Simulation summary

Within r²SCAN, AgCu3 (P-1) is found to have an incompressibility of 141 GPa.